Calculated properties

compound & symmetry & system & method & remark & result & experiment \\
\hline
HgNaO$_4$P & #63 & T = 300 K & r2SCAN & - & third- to second-order force ratio F$_3$/F$_2$ in percent at classical thermal displacements 15 & - \\
cubic V (110)/tetragonal TaMoN (001), fit 2 & - & - & r2SCAN+rVV10 & - & work per unit area to separate the interface into two free surfaces 3.70 J/m2; shortest interfacial contact distance 1.99 Å; work function of the film minus that of the substrate 2.22 eV & - \\
Sc2Zr3Zn2 & R3m & - & HSE03 & - & calculated E$_g$ 0.00 eV & - \\
Ir$_2$Pt$_3$ & #166 & - & r2SCAN & - & elastic stiffness C11 491 GPa; elastic stiffness C12 233 GPa; elastic stiffness C13 214 GPa; elastic stiffness C33 457 GPa; elastic stiffness C44 77.3 GPa; elastic stiffness C14 -20.4 GPa & - \\
Al$_2$LiNbO$_6$ & #146 & - & r2SCAN & - & density 4.37 g/cc; ΔE vs. competing phases 72 meV per atom; cohesive energy per atom 6.21 eV/atom & - \\
Al$_{11}$Cu$_9$Ni$_4$ & #65 & - & r2SCAN & - & DOS at the Fermi level 0.22 per eV per atom & - \\
Au$_9$LaPd$_3$ & #12 & - & r2SCAN & - & real part of the dielectric function at 633 nm -2.4; ε$_2$ at 633 nm 19 & - \\
B$_{11}$Ba$_4$FO$_{20}$ & #36 & - & HSE06 & - & calculated E$_g$ 6.69 eV & - \\
antifluorite ORb$_2$ & #225 & - & r2SCAN0 & - & formation energy -1.00 eV/atom & formation enthalpy = -339 kJ/mol (298 K) \\
GaIn$_2$Pd$_5$ & #55 & - & r2SCAN & - & V$_{zz}$(In) 4.08 ×10²¹ V/m²; asymmetry parameter of the electric field gradient at In 0.37; abs(C$_Q$) for In 76.2 MHz; highest ν$_{NQR}$(In) 12.6 MHz; V$_{zz}$(Ga) 6.07 ×10²¹ V/m²; asymmetry parameter of the electric field gradient at Ga 0.35 & - \\
Rb3H6TeO6Cl3 & R-3c & - & HSE06 & - & calculated minimum direct band gap 5.29 eV; bandgap calculated with spin–orbit coupling (SOC) 5.23 eV; calculated lowest direct energy gap with spin–orbit effects 5.26 eV & - \\
Au$_4$Mg$_2$Zn$_3$ & #12 & - & r2SCAN & - & V$_{zz}$(Mg) 0.65 ×10²¹ V/m²; asymmetry parameter of the electric field gradient at Mg 0.36; abs(C$_Q$) for Mg 3.12 MHz; highest ν$_{NQR}$(Mg) 0.914 MHz & - \\
BiCu$_4$P$_2$Sr & #123 & - & r2SCAN & - & lightness in the CIE L*a*b* color space 69; a* 5; color parameter b* 3; chroma C* 6 & - \\
MgO$_6$Sc$_2$Zr & #73 & - & r2SCAN & - & formation energy -3.61 eV/atom & - \\
GaIrNiZn & #216 & - & r2SCAN & - & volume-normalized absorption cross section of a small nanosphere in water (400–700 nm) 19 μm²/μm³; volume-normalized absorption cross section of a small nanosphere in water (700–1350 nm) 6.5 μm²/μm³ & - \\
amorphous Si2N2O & - & interstitial Ag, mean over sites & HSE06 & this method missed its lab check in oxides; a learned potential made the glass; only 1 of 6 sites gave a value & vertical charge transition level above the VBM, charge +2 to +1 0.41 eV; energy separation from the vertical +2 → +1 level up to the conduction band edge 3.83 eV; vertical charge transition level above the VBM, charge +1 to +2 -1.54 eV; energy separation from the vertical +1 → +2 level up to the conduction band edge 5.78 eV & - \\